First-principles data

Rb6RhF12 [P-1]; r2SCAN; energy above hull 26 meV/atom; cohesive energy 3.47 eV/atom; density 3.89 g/cm³
LiCuU2O2Se2 [P-4m2]; r2SCAN; energy above hull 123 meV/atom; cohesive energy 5.47 eV/atom; density 8.83 g/cm³; formation energy with spin-orbit coupling -2.050 eV/atom
Ca7SiN6 [No. 60]; r2SCAN; energy above hull 0.0 meV/atom; cohesive energy 4.59 eV/atom; density 3.07 g/cm³
Ca2BiCrO6 [No. 11]; r2SCAN+U; energy above hull 117 meV/atom; density 5.93 g/cm³; formation energy with spin-orbit coupling -2.276 eV/atom
Sr2Am(PO4)2 [No. 166]; r2SCAN; energy above hull 32 meV/atom; cohesive energy 5.78 eV/atom; density 6.01 g/cm³; formation energy with spin-orbit coupling -3.036 eV/atom
Sr3GaRhO6 [R-3c]; r2SCAN; energy above hull 0.0 meV/atom; cohesive energy 5.20 eV/atom; density 6.06 g/cm³
K2Pu2HfTe6 [C2/m]; r2SCAN+rVV10; energy above hull 36 meV/atom; cohesive energy 4.11 eV/atom; density 6.11 g/cm³; formation energy with spin-orbit coupling -1.269 eV/atom
K2EuWO4(PO4) [No. 73]; r2SCAN; energy above hull 0.0 meV/atom; cohesive energy 5.59 eV/atom; density 4.47 g/cm³; formation energy with spin-orbit coupling -2.674 eV/atom
cubic perovskite PbTiO3; r2SCAN; energy above hull 30 meV/atom; cohesive energy 5.72 eV/atom; density 8.26 g/cm³; formation energy with spin-orbit coupling -2.444 eV/atom [expt.: PbTiO3 (P4mm): density = 7.9 g/cm³ (single crystal); PbTiO3 (macedonite, P4mm): formation enthalpy = -1198.7 kJ/mol (298.15 K)]
Li2TlPdBr6 [No. 2]; r2SCAN+rVV10; energy above hull 61 meV/atom; cohesive energy 2.88 eV/atom; density 4.71 g/cm³; formation energy with spin-orbit coupling -0.968 eV/atom
K2N2Se [No. 15]; r2SCAN+rVV10; energy above hull 0.0 meV/atom; cohesive energy 3.63 eV/atom; density 2.62 g/cm³
BaAgTaS4 [No. 11]; r2SCAN+rVV10; energy above hull 68 meV/atom; cohesive energy 5.00 eV/atom; density 5.14 g/cm³; formation energy with spin-orbit coupling -1.276 eV/atom
Mn2PtBr8 [C2/m]; r2SCAN+U+rVV10; energy above hull 77 meV/atom; density 4.83 g/cm³; formation energy with spin-orbit coupling -0.750 eV/atom
LiCoPO4 [No. 15]; r2SCAN+U; energy above hull 0.0 meV/atom; density 3.89 g/cm³
ordered W0.25Mo0.75Se0.5S1.5 [No. 187]; r2SCAN+rVV10; energy above hull 10 meV/atom; cohesive energy 5.09 eV/atom; density 6.09 g/cm³; formation energy with spin-orbit coupling -0.896 eV/atom
RbBaNbS4 [P21/m]; r2SCAN+rVV10; energy above hull 23 meV/atom; cohesive energy 4.84 eV/atom; density 3.43 g/cm³